Computed values

NaScGeO₄ [I4̄] by r2SCAN => lowest optical phonon at the zone centre (negative if imaginary) 150.0 cm⁻¹, mean electronic relative permittivity 2.737, long-wavelength refractive index (mean over directions) 1.655, birefringence (extraordinary less ordinary index) 0.080
β-mercuric sulfide, shear strain of +2.4% between the [110] and [001] directions by r2SCAN => lowest optical phonon at the zone centre (negative if imaginary) 155.2 cm⁻¹